Calculated properties

PET-OMat-S (machine-learned potential) gives AgTlSn2P4 in C2 a unit-cell volume of 419.7 Å³ and a number of formula units Z of 2.

r2SCAN+rVV10 gives C10H8Cl2CuN2 in C2/c, #15 a cell volume V of 985.3 Å³, a number of atoms in the cell of 92 and a volume per atom of 10.71 Å³.

PBEsol predicts that BaInGa3 in I-4m2, #119 has a unit cell volume (Z = 2) of 234.9 Å³ and a volume per atom of 23.49 Å³.

PBE gives SrAg5 in P6/mmm, #191 a unit cell volume (6 atoms) of 133.9 Å³ and a volume per atom of 22.32 Å³.

r2SCAN gives 3R-AgCrO2 a unit cell volume (hexagonal axes, Z = 3) of 142.7 Å³.

r2SCAN predicts that La4Ti3O12 in R-3 has a cell volume V (hexagonal axes, Z = 3) of 702.8 Å³.

PBE+U predicts that Li4Ti3Mn5O16 in Cm, #8 has a unit-cell volume of 590.2 Å³, a number of formula units Z of 2 and a volume per atom of 10.54 Å³.

r2SCAN0 predicts that Pb2NbO2(SeO3)2Cl in P21 has a conventional cell volume (Z = 2) of 465.4 Å³.

PBE+D3(BJ) gives TaPt4S10 in C2/m, #12 a unit cell volume (30 atoms) of 546.4 Å³.

TPSS predicts that Ga2AlN2Sb in P3m1 has a conventional cell volume of 96.00 Å³ and a number of atoms in the cell of 6.

PET-MAD-S 1.6 (machine-learned potential) gives Mg2Cd3STe4 in Cm a volume of the unit cell of 643.3 Å³ and a number of atoms in the cell of 20.

PET-MAD-S 1.6 (machine-learned potential) predicts that K5Ba2Sb3 in I4/mmm, #139 has a conventional cell volume (Z = 2) of 886.7 Å³ and a volume per atom of 44.34 Å³.

PET-MAD-S 1.6 (machine-learned potential) gives LuNi2Si2 in I4/mmm, #139 a unit cell volume (10 atoms) of 142.3 Å³.

LDA gives HfSnS4 in P-3m1 a volume of the conventional unit cell (6 atoms) of 127.1 Å³.

GFN1-xTB (tight binding) gives B2 NiSi in Pm-3m, #221 a volume of the conventional unit cell of 26.04 Å³ and a number of atoms in the cell of 2.

r2SCAN predicts that ZrPb3O8 in C222, #21 has a unit cell volume (24 atoms) of 374.6 Å³.

PET-OMat-S (machine-learned potential) gives Hf2ZrCN2 in Imm2 a volume of the unit cell of 145.6 Å³ and a number of formula units Z of 2.

PET-OMat-S (machine-learned potential) predicts that K4PbP2 in R-3m, #166 has a volume of the conventional unit cell (hexagonal axes, Z = 3) of 822.2 Å³ and a volume per atom of 39.15 Å³.

PBEsol gives Li2BaSiO4 in I-42m a volume of the conventional unit cell (16 atoms) of 194.8 Å³.

HSE06 predicts that La3Y3Zn3AlIn2 in Imm2, #44 has a conventional cell volume of 638.2 Å³, a number of atoms in the cell of 24 and a volume per atom of 26.59 Å³.

r2SCAN gives Hg5O4Cl2 in Ibam a volume of the unit cell of 846.1 Å³ and a number of atoms in the cell of 44.

r2SCAN gives ScAgGa in Cmcm a unit-cell volume (Z = 4) of 221.0 Å³.

PBEsol predicts that Li2Ta2Se3S in P3m1, #156 has a cell volume (8 atoms) of 135.8 Å³ and a volume per atom of 16.98 Å³.

rigid-ion Morse (force field) gives SnO2 in Fddd, #70 a volume of the unit cell (Z = 8) of 317.4 Å³.